DFT results

* hexagonal Sr₂Ag₂BiAs (P6̄m2): r2SCAN+rVV10 (remark: metallic, and in good metals electrons carry most of the heat) Pugh's ratio B/G 1.70, v_l 3.54 km s⁻¹, sound velocity v_T (shear mode) 2.03 km s⁻¹, average elastic wave velocity v_m 2.26 km s⁻¹, characteristic Debye temperature Θ 224 K, minimum phonon thermal conductivity 0.47 W/m·K
* cubic YRu₄As₁₂ (Im3̄): DFT-r2SCAN (remark: metallic, and in good metals electrons carry most of the heat) Pugh's ratio B/G 1.80, v_l 5.65 km s⁻¹, sound velocity v_T (shear mode) 3.19 km s⁻¹, average elastic wave velocity v_m 3.55 km s⁻¹, characteristic Debye temperature Θ 402 K, minimum phonon thermal conductivity 0.97 W/m·K
* tetragonal Cr₃GaN (P4̄m2): DFT-r2SCAN (remark: metallic, and in good metals electrons carry most of the heat) Pugh's ratio B/G 1.89, v_l 5.86 km s⁻¹, sound velocity v_T (shear mode) 3.26 km s⁻¹, average elastic wave velocity v_m 3.64 km s⁻¹, characteristic Debye temperature Θ 466 K, minimum phonon thermal conductivity 1.3 W/m·K
* Sr2Pd3Ga4Al (P-4m2): DFT-r2SCAN (remark: metallic, and in good metals electrons carry most of the heat) Pugh's ratio B/G 3.56, v_l 4.09 km s⁻¹, sound velocity v_T (shear mode) 1.85 km s⁻¹, average elastic wave velocity v_m 2.08 km s⁻¹, characteristic Debye temperature Θ 228 K, minimum phonon thermal conductivity 0.58 W/m·K
* tetragonal PbF₄ (I4/mmm): r2SCAN+rVV10 Pugh's ratio B/G 1.61, v_l 3.70 km s⁻¹, sound velocity v_T (shear mode) 2.16 km s⁻¹, average elastic wave velocity v_m 2.39 km s⁻¹, characteristic Debye temperature Θ 295 K, minimum phonon thermal conductivity 0.76 W/m·K
* Sr2Fe(PO4)3 (C2/c): r2SCAN+U Pugh's ratio B/G 1.67, v_l 5.61 km s⁻¹, sound velocity v_T (shear mode) 3.24 km s⁻¹, average elastic wave velocity v_m 3.59 km s⁻¹, characteristic Debye temperature Θ 457 K, minimum phonon thermal conductivity 1.2 W/m·K
* GaAlSe3 (Cc): r2SCAN+rVV10 Pugh's ratio B/G 1.56, v_l 3.98 km s⁻¹, sound velocity v_T (shear mode) 2.34 km s⁻¹, average elastic wave velocity v_m 2.59 km s⁻¹, characteristic Debye temperature Θ 265 K, minimum phonon thermal conductivity 0.57 W/m·K
* tetragonal TiTa₂Fe₃ (P4/mmm): DFT-r2SCAN (remark: metallic, and in good metals electrons carry most of the heat) Pugh's ratio B/G 2.03, v_l 5.11 km s⁻¹, sound velocity v_T (shear mode) 2.79 km s⁻¹, average elastic wave velocity v_m 3.11 km s⁻¹, characteristic Debye temperature Θ 384 K, minimum phonon thermal conductivity 1.0 W/m·K
* monoclinic YCoIn (C2/m): DFT-r2SCAN (remark: metallic, and in good metals electrons carry most of the heat) Pugh's ratio B/G 2.21, v_l 4.28 km s⁻¹, sound velocity v_T (shear mode) 2.27 km s⁻¹, average elastic wave velocity v_m 2.54 km s⁻¹, characteristic Debye temperature Θ 273 K, minimum phonon thermal conductivity 0.64 W/m·K
* orthorhombic SrAgZn₂Al (Imm2): DFT-r2SCAN (remark: metallic, and in good metals electrons carry most of the heat) Pugh's ratio B/G 2.44, v_l 4.05 km s⁻¹, sound velocity v_T (shear mode) 2.09 km s⁻¹, average elastic wave velocity v_m 2.34 km s⁻¹, characteristic Debye temperature Θ 252 K, minimum phonon thermal conductivity 0.60 W/m·K
* Y2CrZnC (P4/mmm): DFT-r2SCAN (remark: metallic, and in good metals electrons carry most of the heat) Pugh's ratio B/G 1.41, v_l 5.84 km s⁻¹, sound velocity v_T (shear mode) 3.53 km s⁻¹, average elastic wave velocity v_m 3.90 km s⁻¹, characteristic Debye temperature Θ 432 K, minimum phonon thermal conductivity 0.99 W/m·K
* tetragonal ScPd₄CuGa₂ (P4/mmm): DFT-r2SCAN (remark: metallic, and in good metals electrons carry most of the heat) Pugh's ratio B/G 4.94, v_l 4.57 km s⁻¹, sound velocity v_T (shear mode) 1.82 km s⁻¹, average elastic wave velocity v_m 2.06 km s⁻¹, characteristic Debye temperature Θ 250 K, minimum phonon thermal conductivity 0.76 W/m·K
* tetragonal Ba₅Ho₈Zn₄O₂₁ (I4/m): DFT-r2SCAN Pugh's ratio B/G 2.12, v_l 5.22 km s⁻¹, sound velocity v_T (shear mode) 2.81 km s⁻¹, average elastic wave velocity v_m 3.13 km s⁻¹, characteristic Debye temperature Θ 387 K, minimum phonon thermal conductivity 1.0 W/m·K
* orthorhombic Sc₂HfRh₃ (Cmmm): DFT-r2SCAN (remark: metallic, and in good metals electrons carry most of the heat) Pugh's ratio B/G 6.00, v_l 4.46 km s⁻¹, sound velocity v_T (shear mode) 1.65 km s⁻¹, average elastic wave velocity v_m 1.87 km s⁻¹, characteristic Debye temperature Θ 217 K, minimum phonon thermal conductivity 0.66 W/m·K
* tetragonal Mg₂Pd₂In (P4/mbm): DFT-r2SCAN (remark: metallic, and in good metals electrons carry most of the heat) Pugh's ratio B/G 3.18, v_l 4.19 km s⁻¹, sound velocity v_T (shear mode) 1.97 km s⁻¹, average elastic wave velocity v_m 2.22 km s⁻¹, characteristic Debye temperature Θ 253 K, minimum phonon thermal conductivity 0.66 W/m·K
* tetragonal CrFe₈ (I4/mmm): DFT-r2SCAN (remark: metallic, and in good metals electrons carry most of the heat) Pugh's ratio B/G 1.94, v_l 5.92 km s⁻¹, sound velocity v_T (shear mode) 3.27 km s⁻¹, average elastic wave velocity v_m 3.65 km s⁻¹, characteristic Debye temperature Θ 478 K, minimum phonon thermal conductivity 1.3 W/m·K
* monoclinic Li₂Ag₃PuO₆ (C2/m): DFT-r2SCAN Pugh's ratio B/G 3.20, v_l 3.87 km s⁻¹, sound velocity v_T (shear mode) 1.82 km s⁻¹, average elastic wave velocity v_m 2.04 km s⁻¹, characteristic Debye temperature Θ 260 K, minimum phonon thermal conductivity 0.76 W/m·K
* orthorhombic MoRhPt (Imm2): DFT-r2SCAN (remark: metallic, and in good metals electrons carry most of the heat) Pugh's ratio B/G 1.97, v_l 5.75 km s⁻¹, sound velocity v_T (shear mode) 3.16 km s⁻¹, average elastic wave velocity v_m 3.53 km s⁻¹, characteristic Debye temperature Θ 429 K, minimum phonon thermal conductivity 1.1 W/m·K
* tetragonal NbRuRhSn (I4̄m2): DFT-r2SCAN (remark: metallic, and in good metals electrons carry most of the heat) Pugh's ratio B/G 2.83, v_l 5.55 km s⁻¹, sound velocity v_T (shear mode) 2.72 km s⁻¹, average elastic wave velocity v_m 3.05 km s⁻¹, characteristic Debye temperature Θ 360 K, minimum phonon thermal conductivity 0.96 W/m·K
* tetragonal CaIr₂In₇ (I4/mmm): DFT-r2SCAN (remark: metallic, and in good metals electrons carry most of the heat) Pugh's ratio B/G 2.47, v_l 3.64 km s⁻¹, sound velocity v_T (shear mode) 1.87 km s⁻¹, average elastic wave velocity v_m 2.09 km s⁻¹, characteristic Debye temperature Θ 220 K, minimum phonon thermal conductivity 0.51 W/m·K
* monoclinic HfZrTiNi₂Pd₂As₄ (Pm): DFT-r2SCAN (remark: metallic, and in good metals electrons carry most of the heat) Pugh's ratio B/G 2.31, v_l 5.09 km s⁻¹, sound velocity v_T (shear mode) 2.67 km s⁻¹, average elastic wave velocity v_m 2.99 km s⁻¹, characteristic Debye temperature Θ 348 K, minimum phonon thermal conductivity 0.89 W/m·K
* tetragonal Sc₄Mg₃Co (P4/mmm): DFT-r2SCAN (remark: metallic, and in good metals electrons carry most of the heat) Pugh's ratio B/G 1.65, v_l 5.85 km s⁻¹, sound velocity v_T (shear mode) 3.39 km s⁻¹, average elastic wave velocity v_m 3.76 km s⁻¹, characteristic Debye temperature Θ 403 K, minimum phonon thermal conductivity 0.91 W/m·K
* tetragonal Ta₈Ir (I4/mmm): DFT-r2SCAN (remark: metallic, and in good metals electrons carry most of the heat) Pugh's ratio B/G 3.31, v_l 4.24 km s⁻¹, sound velocity v_T (shear mode) 1.97 km s⁻¹, average elastic wave velocity v_m 2.22 km s⁻¹, characteristic Debye temperature Θ 254 K, minimum phonon thermal conductivity 0.68 W/m·K
* tetragonal PtSn₅Se₄ (I4/mmm): r2SCAN+rVV10 (remark: metallic, and in good metals electrons carry most of the heat) Pugh's ratio B/G 2.50, v_l 3.59 km s⁻¹, sound velocity v_T (shear mode) 1.83 km s⁻¹, average elastic wave velocity v_m 2.05 km s⁻¹, characteristic Debye temperature Θ 210 K, minimum phonon thermal conductivity 0.47 W/m·K